Within HSE06 hybrid DFT, the (110) surface of La2CuO4 (space group Cmce) (ending in Cu over La, from the bulk band edges) is found to have a surface electron affinity of 1.89 eV.
Within r2SCAN + spin-orbit coupling, electrons in the conduction band of ZnSr$_2$F$_6$ (space group Cmce) is found to have a Seebeck coefficient at 600 K (doping 1e+18 per cm³) of -526 μV/K, a Seebeck coefficient at 600 K (doping 1e+19 per cm³) of -329 μV/K, a Seebeck coefficient at 600 K (doping 1e+20 per cm³) of -149 μV/K and a Seebeck coefficient at 600 K (doping 1e+21 per cm³) of -41 μV/K.
Mn$_2$Nb (space group Fd$\bar{3}$m) was studied in r2SCAN meta-GGA, where its shear modulus equals 77.2 GPa, its Young's modulus equals 185 GPa, its Poisson ratio equals 0.20, its density equals 7.64 g/cm³, its hydrostatic bulk modulus equals 103 GPa and its universal anisotropy index equals 0.00.
Al$_2$GaNb (space group I$\bar{4}$m2) was studied in r2SCAN meta-GGA, where its states at the Fermi level equals 0.14 per eV per atom.
Within HSE03, ordered Ta$_{0.5}$Nb$_{0.5}$As$_{0.25}$P$_{0.75}$ (space group Cm) is found to have a calculated band gap of 0.00 eV.
β-tungstia (space group Pbcn) was studied in r2SCAN meta-GGA, where its formation energy equals -2.31 eV/atom. In the lab, WO3 (P21/c) shows a formation enthalpy of -201.45 kcal/mol (298 K, yellow form).
aluminium monotelluride (space group P6$_3$/mmc) was studied in a thermal average over PBEsol's bands (fitted to HSE06's, with spin-orbit coupling), where its holes' conductivity mass on HSE06's bands equals 0.389 mₑ.
Sn$_3$Pd$_4$Ca$_2$ (space group Cmce) was studied in r2SCAN meta-GGA, where its unscreened plasma energy of free electrons equals 4.05 eV, its least unscreened plasma energy over polarisations equals 3.77 eV, its lowest plasmon equals 12.44 eV, its plasmonic quality −ε1/ε2 at 633 nm equals 0.88, its sunlight absorbed by an opaque piece equals 34 % and its daylight through a 10 nm film equals 42 %.
Hf4O5 (space group I4/m) was studied in DFT (PBEsol), where its volume equals 11.5 Å³/atom.
Within HISS, PdIr$_5$ (space group P4/mmm) is found to have a lowest optical phonon at the zone centre (negative if imaginary) of 76.60 cm⁻¹.
Valence-band holes in 4H-zinc monoselenide (space group P6$_3$mc) was studied in r2SCAN + spin-orbit coupling, where its Seebeck coefficient at 900 K (doping 1e+18 per cm³) equals 651 μV/K, its Seebeck coefficient at 900 K (doping 1e+19 per cm³) equals 453 μV/K, its Seebeck coefficient at 900 K (doping 1e+20 per cm³) equals 260 μV/K and its Seebeck coefficient at 900 K (doping 1e+21 per cm³) equals 108 μV/K.
The (110) surface of Ta3Nb4Rh (space group P4/mmm) (11.5 Å film) was studied in optB88-vdW (remark: doubtful: it includes the strain energy of another functional's geometry), where its surface energy equals 2.49 J/m2.
Within r2SCAN meta-GGA, 119Sn Mössbauer spectroscopy of Sn$_2$GaPd$_8$ (space group Immm) is found to have an isomer shift against CaSnO3 or SnO2 (Sn) of 1.47 mm/s, a quadrupole splitting (Sn) of 0.49 mm/s, a field gradient Vzz (Sn) of -5.93 ×10²¹ V/m² and a field gradient's asymmetry (Sn) of 0.06.
Within r2SCAN meta-GGA, PtRuY$_4$ (space group C2/c) is found to have an interband ε2 (3 eV) of 13 and an interband ε2 (5 eV) of 7.1.
Within r2SCAN+U, Ba3Cr2O8 (space group Cc) is found to have a magnetisation of 0.11 T.
Within r2SCAN+rVV10, monoclinic KPuCl₅ (space group C2/c) is found to have an electron density of states mass of 12 m_e, an effective density of conduction states at 300 K of 1.1e+21 per cm³, a distance to the next conduction band of its spin of 0.00 eV, a distance to the conduction bottom of the other spin of 1.03 eV, a hole mass of 4.6 m_e and a hole density of states mass of 2.5 m_e.
Within r2SCAN meta-GGA, MgAgAu (space group Imm2) is found to have a resistivity times mean free path along worst axis of 9.88 ×10⁻¹⁶ Ω m².
ordered Cs$_{0.25}$Li$_{0.75}$Br (space group Pm$\bar{3}$m) was studied in DFT-LDA (remark: doubtful), where its hole mass (harmonic mean over directions) equals 0.671 m_e.
Ni$_3$Mo$_2$O$_{11}$Te (space group C2/m) was studied in r2SCAN+U, where its bulk over shear modulus equals 2.01, its longitudinal sound speed equals 5.71 km/s, its transverse sound speed equals 3.12 km/s, its mean sound speed equals 3.48 km/s, its Debye temperature equals 451 K and its minimum lattice thermal conductivity equals 1.3 W/(m K).
Within r2SCAN+rVV10, ReLiBr$_6$ (space group C2/m) is found to have a states at the Fermi level per eV per atom of its element (Re 5d) of 1.50 and a states at the Fermi level per eV per atom of its element (Br 4p) of 0.34.
Within HSE06 + spin-orbit coupling, the In$_x$Ga$_{1-x}$As (x = 0.375)/In$_x$Al$_{1-x}$As (x = 0.625) heterojunction on InP(001) is found to have an electron barrier from the first layer into the second of 0.339 eV, a hole barrier from the first layer into the second of 0.208 eV, a calculated first layer's gap of 0.602 eV and a calculated second layer's gap of 1.149 eV.
Within r2SCAN meta-GGA, Au$_2$Ba$_5$O$_8$ (space group I4/mmm) is found to have a calculated band gap of 1.67 eV.
MgTi$_3$C (space group Pm$\bar{3}$m) was studied in DFT (PBEsol), where its Poisson's ratio (Hill average) equals 0.203, its longitudinal speed of sound in a polycrystal equals 8.389 km/s, its transverse speed of sound in a polycrystal equals 5.119 km/s and its elastic Debye temperature equals 682.5 K.
Be8Sn5Se10Cl16 (space group P-1) was studied in r2SCAN meta-GGA, where its formation energy equals -1.16 eV/atom.
SnTiS$_4$ (space group C2/m) was studied in r2SCAN+rVV10, where its wavelength (dip in reflectance) equals 450 nm and its reflectance (dip in reflectance) equals 26 %.
Within r2SCAN+U+rVV10, Li4VI6F (space group Cm) is found to have a field gradient Vzz (V) of 6.61 ×10²¹ V/m², a field gradient's asymmetry (V) of 0.67, a quadrupole coupling size (V) of 8.31 MHz, a highest NQR line (V) of 1.70 MHz, a field gradient Vzz (F) of -1.34 ×10²¹ V/m² and a field gradient's asymmetry (F) of 0.99.
Mg8PtSi2 (space group C2/m) was studied in r2SCAN meta-GGA, where its field gradient Vzz (Si) equals -0.77 ×10²¹ V/m² and its field gradient's asymmetry (Si) equals 0.07.
A randomly substituted solid solution of Cu$_2$ZnSi$_{0.125}$Ge$_{0.875}$S$_4$ (space group Pmn2$_1$) was studied in r2SCAN meta-GGA, where its mixing energy equals 0.4 meV/atom, its interaction parameter equals 0.028 eV per shared site, its density equals 4.36 g/cm³ and its volume above Vegard's law equals 0.0 %.
Within r2SCAN meta-GGA, VHfB$_4$(10$\bar{1}$3) surface (space group P6/mmm) is found to have a work function of 4.24 eV.
Within r2SCAN+rVV10, Ba5Ag2N2 (space group C2/m) is found to have a states at the Fermi level per eV per atom of its element (Ba 5d) of 0.21, a states at the Fermi level per eV per atom of its element (Ag 4d) of 0.009 and a states at the Fermi level per eV per atom of its element (N 2p) of 0.11.
Zn$_{16}$CuZr$_2$ (space group R3m) was studied in r2SCAN meta-GGA, where its mean Bader basin volume (Zr) equals 16.6 Å³, its mean Bader basin volume (Cu) equals 14.2 Å³ and its mean Bader basin volume (Zn) equals 14.3 Å³.
GaZnCuIr (space group F$\bar{4}$3m) was studied in r2SCAN meta-GGA, where its electrons per atom (filled shells, Ir 5d) equals 8.4, its band centre from the Fermi level (filled shells, Ir 5d) equals -2.99 eV, its electrons per atom (filled shells, Cu 3d) equals 9.8, its band centre from the Fermi level (filled shells, Cu 3d) equals -3.55 eV, its electrons per atom (filled shells, Zn 3d) equals 10 and its band centre from the Fermi level (filled shells, Zn 3d) equals -7.80 eV.